First-principles data

When Zn3SbBr3 in Pm is calculated with r2SCAN+rVV10, the computed least direct gap is 1.06 eV and the computed band gap with spin-orbit coupling is 1.04 eV.
When monoclinic Na₃Tm₂ScTe₆ in No. 12 is calculated with HSE06 (remark: 4f levels left out), the computed least direct gap is 2.43 eV, the computed band gap with spin-orbit coupling is 1.37 eV and the computed least direct gap with spin-orbit coupling is 2.13 eV.
When monoclinic PrNdW₂N₆ in No. 11 is calculated with r2SCANh (remark: 4f levels left out), the computed least direct gap is 2.77 eV and the computed band gap with spin-orbit coupling is 2.74 eV.
We ran HSE06 on monoclinic Mn₃Ge₅Br₁₆ in No. 12 and found that its computed least direct gap is 3.52 eV and its computed band gap with spin-orbit coupling is 3.41 eV.
We ran HSE06 on monoclinic RbCeCoO₄ in No. 11 and found that its computed least direct gap is 3.18 eV.
We ran HSE06 on triclinic Mg(AsF₆)₂ in No. 2 and found that its computed least direct gap is 7.77 eV and its computed band gap with spin-orbit coupling is 7.74 eV.
We ran HSE06 on tetragonal Sr₃Tc₂O₇ in No. 139 and found that its computed least direct gap is 3.16 eV.
We ran r2SCAN+U on trigonal Na₄Cu₆O₅ in No. 159 and found that its computed least direct gap is 1.48 eV.
When monoclinic SrCeBiAuO₆ in No. 6 is calculated with r²SCAN, the computed least direct gap is 1.25 eV.
When K2NiFe(CN)6 in Fm-3m is calculated with HSE06, the computed least direct gap is 5.27 eV.
When Mg3VN3 in Cmcm is calculated with HSE06, the computed least direct gap is 1.39 eV and the computed band gap with spin-orbit coupling is 1.38 eV.
We ran HSE06 on C10H23N2O2PS2 in P-1 and found that its computed least direct gap is 4.81 eV and its computed band gap with spin-orbit coupling is 4.81 eV.
When rhombohedral Sc₃AlO₆ in No. 148 is calculated with GW (G0W0 from r2SCAN), the computed least direct gap is 7.32 eV, the quasiparticle weight at valence top is 0.78 and the quasiparticle weight at conduction bottom is 0.80.
When rhombohedral In₃GaO₆ in No. 148 is calculated with HSE06, the computed least direct gap is 3.08 eV.
We ran HSE06 on monoclinic Na₃Np₂MoN₆ in No. 12 and found that its computed least direct gap is 0.17 eV.
We ran HSE06 on triclinic Ni₂MnV₃(PO₄)₆ in No. 1 and found that its computed least direct gap is 1.61 eV.
When triclinic C₁₉H₁₆N₄S in No. 2 is calculated with HSE06, the computed least direct gap is 2.30 eV and the computed band gap with spin-orbit coupling is 2.30 eV.
We ran GW (G0W0 from r2SCAN) on orthorhombic Al₂SnO₄ in No. 40 and found that its computed least direct gap is 5.92 eV, its quasiparticle weight at valence top is 0.80, its quasiparticle weight at conduction bottom is 0.83, its computed band gap with spin-orbit coupling is 5.88 eV and its computed least direct gap with spin-orbit coupling is 5.91 eV.
We ran HSE06 on Li2MgCdAs2 in P-4m2 and found that its computed least direct gap is 1.56 eV and its computed band gap with spin-orbit coupling is 1.47 eV.
We ran HSE06 on monoclinic Ag₂HgGeTeSe₃ in No. 8 and found that its computed least direct gap is 0.39 eV, its computed band gap with spin-orbit coupling is 0.33 eV and its computed least direct gap with spin-orbit coupling is 0.33 eV.
We ran HSE06 on SiSe in P21/c and found that its computed least direct gap is 1.00 eV and its computed band gap with spin-orbit coupling is 0.99 eV.
When Na5AsS4Br2 in Amm2 is calculated with HSE06, the computed least direct gap is 3.26 eV.
When triclinic C₁₃H₁₁NO₅ in No. 2 is calculated with HSE06, the computed least direct gap is 3.06 eV and the computed band gap with spin-orbit coupling is 3.03 eV.
When trigonal CsPu(AsO₄)₂ in No. 147 is calculated with HSE06, the computed least direct gap is 2.63 eV.
We ran HSE06 on monoclinic Sr₂Mn(BO₃)₂ in No. 12 and found that its computed least direct gap is 4.83 eV.
When RbMgScF6 in Imma (no spin) is calculated with r2SCAN+rVV10, the computed least direct gap is 6.92 eV.
We ran HSE06 on triclinic C₉H₉NO₂S in No. 2 and found that its computed least direct gap is 5.22 eV and its computed band gap with spin-orbit coupling is 5.22 eV.
When rhombohedral Rb₂SmInI₆ in No. 146 is calculated with HSE06 (remark: 4f levels left out), the computed least direct gap is 3.07 eV.
We ran HSE06 on monoclinic C₆H₆Cl₂KNO₃S in No. 14 and found that its computed least direct gap is 4.49 eV and its computed band gap with spin-orbit coupling is 4.40 eV.
We ran HSE06 on monoclinic Cs₂(AsF₆)F₂ in No. 12 and found that its computed least direct gap is 4.39 eV.
We ran HSE06 on KTl4I5 in Immm and found that its computed least direct gap is 2.95 eV, its computed band gap with spin-orbit coupling is 2.52 eV and its computed least direct gap with spin-orbit coupling is 2.52 eV.
We ran HSE06 on Ba2GaSiP in P21/m and found that its computed least direct gap is 0.69 eV, its computed band gap with spin-orbit coupling is 0.39 eV and its computed least direct gap with spin-orbit coupling is 0.71 eV.